Computed values

r²SCAN+U run on Sr3V1.25Ti0.75O7 (I4/mmm), random alloy finished: mixing energy = -3.4 meV/atom, interaction parameter = -0.086 eV per shared site, density = 5.16 g/cm³, volume above Vegard's law = 0.0 %
GGA-PBEsol run on Al2As2GaInPSb (Pm, No. 6) finished: longitudinal speed of sound in a polycrystal = 4.876 km/s, transverse speed of sound in a polycrystal = 2.714 km/s, elastic Debye temperature = 308.1 K
r²SCAN run on NpHO (R-3m) finished: electron mass (in the ab plane) = 2.2 m_e, electron mass (along c) = 1.4 m_e
r²SCAN run on Nb11RuSi24 (C2, No. 5) finished: volume = 14.6 Å³ per atom
DFT-LDA run on BaS5Sr4 (I4/m, No. 87) (remark: doubtful: it includes the strain energy of another functional's geometry) finished: formation energy = -2.43 eV per atom
r²SCAN run on KAgTe (P-6m2) finished: lowest optical phonon at the zone centre (negative if imaginary) = 59.19 cm⁻¹, mean lattice thermal conductivity at 300 K = 1.488 W/(m K), lattice thermal conductivity across the c axis at 300 K = 1.899 W/(m K), lattice thermal conductivity along the c axis at 300 K = 0.665 W/(m K), mean lattice thermal conductivity at 300 K with a single isotope of each element = 1.495 W/(m K)
r²SCAN run on Mg3BiSb (P3m1) finished: net magnetic moment = 0.00 μB per atom
r²SCAN run on AlCoRuTi (F-43m, No. 216) finished: gap slope with pressure = 2.3 meV/GPa, theoretical gap slope with log volume = -0.49 eV, theoretical least direct gap slope with log volume = -0.52 eV, hydrostatic bulk modulus = 216 GPa
r²SCAN+rVV10 run on C10H12ClNO3 (P2_1, No. 4) finished: nearest neighbours (H–O) = 0.98 Å, nearest neighbours (C–H) = 1.08 Å, nearest neighbours (C–N) = 1.32 Å, nearest neighbours (C–C) = 1.38 Å, nearest neighbours (C–O) = 1.41 Å, nearest neighbours (C–Cl) = 1.74 Å
r²SCAN with HSE06 band edges run on Al2O7Si2 (C2/c, No. 15), Cl_O defect, site 8f at 0.21 0.42 0.11, in the growth that favours it most finished: formation energy with Fermi level in mid gap = 1.00 eV
r²SCAN run on Mg2PtPd3 (Cmmm), (100) surface, 8.0 Å film finished: density of states within about 0.2 eV of the Fermi level = 0.543 states/eV per atom
r²SCAN run on spinel O4Sc2Zn finished: theoretical least direct gap = 3.66 eV
r²SCAN+rVV10 run on BiLaSn2 (P4/mmm, No. 123) finished: field gradient Vzz (Bi) = 69.3 ×10²¹ V/m², field gradient's asymmetry (Bi) = 0.00, quadrupole coupling size (Bi) = 707 MHz, highest NQR line (Bi) = 118 MHz
r²SCAN+rVV10 run on KDyS2 (R-3m) finished: vibrational free energy (50 K) = 32 meV/atom, vibrational free energy (100 K) = 28 meV/atom, vibrational free energy (200 K) = 10 meV/atom, vibrational free energy (298 K) = -19 meV/atom, vibrational free energy (600 K) = -151 meV/atom, vibrational free energy (1000 K) = -386 meV/atom
DFT-LDA run on NaSbTe2 (C2/c) finished: formation energy = -0.43 eV per atom
GGA-PBEsol run on LiTe2V (P-3m1, No. 164) finished: volume = 21.1 Å³ per atom
r²SCAN+rVV10 shifted to the HSE06 gap run on BaCs2Se7U2 (I4/mmm, No. 139) finished: theoretical onset above band gap = 0.24 eV, onset of direct absorption at 10 per μm = 1.77 eV, direct absorption at 589 nm = 16 per μm, efficiency of an ideal solar cell 0.5 μm thick by direct absorption = 26.4 %
r²SCAN run on FeMn6Ru (Cmmm, No. 65) finished: interband ε2 (3 eV) = 19, interband ε2 (5 eV) = 7.4
HSE03 run on Cr3Si (Pm-3n), +3% biaxial strain in the (001) plane finished: theoretical band gap = 0.00 eV [measured: unstrained Cr3Si (A15, Pm-3n): band gap 0 eV (metallic, no gap)]
optB88-vdW run on C4H5BrN2O (P-1, No. 2), at 3 GPa finished: hole mass (harmonic mean over directions) = 2.486 m_e
r²SCAN run on GdO6RuSr2 (C2/m, No. 12) finished: nearest neighbours (Ru–O) = 1.95 Å, nearest neighbours (Gd–O) = 2.25 Å, nearest neighbours (Sr–O) = 2.53 Å
r²SCAN run on C2IrLa (Amm2, No. 38) finished: nearest neighbours (C–C) = 1.37 Å, nearest neighbours (Ir–C) = 2.10 Å, nearest neighbours (La–C) = 2.84 Å
r²SCAN run on BNaO3Ra (C2/m, No. 12) finished: field gradient Vzz (Ra) = 40.8 ×10²¹ V/m², field gradient's asymmetry (Ra) = 0.08, field gradient Vzz (B) = 2.64 ×10²¹ V/m², field gradient's asymmetry (B) = 0.00, quadrupole coupling size (B) = 2.59 MHz, highest NQR line (B) = 1.29 MHz
r²SCAN run on O8TeZr3 (P-1, No. 2), neutral V_O defect, O-rich finished: formation energy = 3.76 eV
r²SCAN with HSE06 band edges run on Ruddlesden–Popper Ba3O7Sn2, Al_Sn defect (remark: further charges may be stable) finished: zero phonon line (electron capture at charge 0) = 2.29 eV, relaxation energy (electron capture at charge 0) = 0.89 eV, mean phonon energy (electron capture at charge 0) = 50 meV, lower bound on the Huang Rhys factor (electron capture at charge 0) = 17.7, classical barrier to nonradiative capture (electron capture at charge 0) = 0.56 eV, emission peak if radiative (electron capture at charge 0) = 1.41 eV
r²SCAN run on Au2BaSi2 (P4/nmm, No. 129) finished: mean Bader charge (Ba) = 1.29 e, mean Bader charge (Au) = -0.95 e, mean Bader charge (Si) = 0.31 e
r²SCAN run on Au5Cu2La4 (P2/m, No. 10) finished: states at the Fermi level = 0.71 per eV per atom
GGA-PBEsol run on Ba4Ge3O12Sn (P1, No. 1), +1% biaxial strain in the (001) plane finished: mean electron effective mass = 0.52 electron masses
mBEEF run on Hf4BN3 (Pm-3m) finished: formation energy = -1.60 eV per atom
r²SCAN with HSE06 band edges run on lithiowodginite (LiO8Ta3), Mg_Li defect, in the growth that favours it most (remark: further charges may be stable) finished: formation energy with Fermi level at valence band top (charge +1) = -4.31 eV
r²SCAN run on In4IrS (Imma, No. 74) finished: permittivity at 633 nm (ε1) = 8.3, permittivity at 633 nm (ε2) = 13
r²SCAN shifted to the HSE06 gap run on brannerite-type thorium titanate finished: refractive index at long wavelengths = 2.14, electronic permittivity = 4.58, refractive index at 589 nm = 2.20, birefringence at long wavelengths = 0.038, birefringence at 589 nm = 0.044, Abbe number = 27